Simulation summary

C₅H₈N₄O₄ [Cc]; r2SCAN+rVV10; electron density of states mass: 6.7 m_e; effective density of conduction states at 300 K: 4.3e+20 per cm³; distance to the next conduction band: 0.10 eV; hole mass: 3.8 m_e; hole density of states mass: 5.7 m_e; effective density of valence states at 300 K: 3.4e+20 per cm³
CoSbS₃ [Pnma], F substituting for S (F_S), Wyck. 4c, x/a = 0.28, y/b = 0.25, z/c = 0.21; r2SCAN with HSE06 band edges; emission width at 300 K (hole capture at charge 0): 0.29 eV
BaFe₂Ga₉ intermetallic [P6/mmm]; r2SCAN meta-GGA; formation energy: -0.23 eV/atom
Na₂MgSn intermetallic [P6₃/mmc], (0001) slab, terminated by Na over MgSn; r2SCAN meta-GGA; surface energy: 0.25 J/m2
CuGaTeSe [Cc], Ga on the Cu site (Ga_Cu), defect formation energy minimized over growth conditions; r2SCAN+rVV10 with HSE06 band edges (remark: further charges may be stable); formation energy with Fermi level in mid gap: 1.38 eV
RuPSe [P21/c], Se vacancy, in the growth that favours it most; r2SCAN with HSE06 band edges; formation energy with Fermi level in mid gap: 2.78 eV
film of MnPt(001) on PbZrO₃(001); r2SCAN+rVV10 with HSE06 band edges (remark: this method failed a lab check: a barrier's change between two metals on one substrate); electron barrier: -0.193 eV; hole barrier: 3.73 eV
C₁₇H₁₈OS₂ [Iba2]; r2SCAN+rVV10; volume: 9.9 Å³/atom